r²SCAN run on CoPd₂Pt₂ [I4/mmm] finished: C11 = 399 GPa, C12 = 104 GPa, C13 = 167 GPa, C33 = 279 GPa, C44 = 92.4 GPa, C66 = 45.2 GPa
r²SCAN run on LaHf₂Ni₉ [R3̄m] finished: C11 = 270 GPa, C12 = 129 GPa, C13 = 113 GPa, C33 = 293 GPa, C44 = 60.4 GPa, C14 = 10.7 GPa
r²SCAN run on chalcopyrite BeSnN₂ finished: C11 = 254 GPa, C12 = 134 GPa, C13 = 123 GPa, C33 = 257 GPa, C44 = 136 GPa, C66 = 138 GPa
r²SCAN run on Sc2Co3Pt [R-3m] finished: C11 = 266 GPa, C12 = 124 GPa, C13 = 90.1 GPa, C33 = 231 GPa, C44 = 65.6 GPa, C14 = 16.0 GPa
r²SCAN run on Pd7Pt3 [C2/m] finished: C44 = 87.4 GPa, C55 = 42.1 GPa, C66 = 88.8 GPa, C15 = 16.0 GPa, C25 = -4.2 GPa, C35 = -19.2 GPa
r²SCAN run on MgCd₄O₅ [I4̄] finished: C11 = 132 GPa, C12 = 94.4 GPa, C13 = 105 GPa, C33 = 125 GPa, C44 = 36.2 GPa, C66 = 27.1 GPa
r²SCAN run on CrB-type ThCo finished: C44 = 44.5 GPa, C55 = 18.4 GPa, C66 = 6.3 GPa
r²SCAN run on Eu₂MgIrO₆ [P2₁/c] finished: C46 = 4.5 GPa
r²SCAN run on SnNb₅Se₈ [C2/m] finished: C44 = 21.1 GPa, C55 = 45.9 GPa, C66 = 25.2 GPa, C15 = 2.9 GPa, C25 = 1.9 GPa, C35 = 12.7 GPa
r²SCAN run on Sb₂(PO₄)₃ [R3̄] finished: C11 = 112 GPa, C12 = 19.2 GPa, C13 = 42.5 GPa, C33 = 74.7 GPa, C44 = 54.5 GPa, C14 = -3.2 GPa
r²SCAN+rVV10 run on MnTa₂Se₆ [C2/m] finished: C46 = 10.5 GPa
r²SCAN+rVV10 run on Ag₂TaF₈ [C2/m] finished: C44 = 5.2 GPa, C55 = 16.0 GPa, C66 = 0.7 GPa, C15 = -10.3 GPa, C25 = -0.1 GPa, C35 = -21.5 GPa